With HSE06+D3(BJ), we obtain for a two-dimensional crystal of tetragonal UNI in P4/nmm (layer count 2) (remark: doubtful) a theoretical band-gap energy of 1.09 eV.

With DFT-HSE06, we obtain for monoclinic NbAuS3 in P2_1/m a theoretical smallest valence-to-conduction band separation at the same k-point of 0.71 eV, a theoretical Eg (with SOC) of 0.52 eV and a theoretical smallest direct gap including spin–orbit coupling (SOC) of 0.70 eV.

Calculations on Mo2Al3 in I4/mmm (at 3 GPa) with DFT-HSE06 yield a theoretical band-gap energy of 0.00 eV.

With DFT-r2SCAN, we obtain for MnPt6In in P4/mmm a principal component of the electric field gradient at the manganese site of -0.42 ×10²¹ V/m², a Mn quadrupolar asymmetry parameter ηQ of 0.00, a magnitude of the Mn quadrupole coupling constant of 3.38 MHz, a frequency of the uppermost Mn NQR line of 1.01 MHz, a principal component of the electric field gradient at the indium site of 1.06 ×10²¹ V/m² and an In quadrupolar asymmetry parameter ηQ of 0.00.

Calculations on tetragonal LaSbTe in P4/nmm with PBEsol + spin-orbit coupling yield a bulk resistivity at room temperature of 36.0 μΩ-cm.

With DFT-r2SCAN, we obtain for amorphous Zn55Sn30In15 oxide (remark: a learned potential made the glass) a low-frequency dielectric constant of 13.609.

Calculations on Mn2ScSe3 in C2/m with DFT-r2SCAN yield a degree of spin polarisation at the Fermi energy of 2 %.

With r2SCAN+rVV10, we obtain for melt-quenched amorphous tin indium zinc oxide (Sn0.67In0.24Zn0.09O1.79) (remark: a learned potential made the glass) a ⟨Z*⟩ of In of 3.38 e, a ⟨Z*⟩ of O of -2.10 e, a ⟨Z*⟩ of Sn of 4.10 e and a ⟨Z*⟩ of Zn of 2.24 e.

With DFT-PBEsol, we obtain for tetragonal Ag7Cr in I4/mmm (remark: not the ground state) a total magnetic moment per atom of 0.00 μB/atom.

With RPBE, we obtain for tetragonal Bi3In5 in I4/mcm (remark: relaxed again to a c axis 10% longer than its try's) an energy of adsorption of CO (GGA-RPBE) of -0.01 eV.

Calculations on C8H32B6CrO2 in P21/c (at 4.5 GPa) with r2SCAN+rVV10 (remark: not the ground state; without LO-TO splitting) yield an ω_max(Γ) of 3182 cm⁻¹.

Calculations on rhombohedral Cu6Mn5Ti13O4 in R-3m (double counting: fixed, bands: pbesol, kelvin: 600) with PBEsol+DMFT at 600 K with a fixed double counting yield a magnetic-ion PDOS normalized to the total DOS at the poorer DMFT gap edge (0 when the gap is absent or determined by a wide band) of 0.00 %.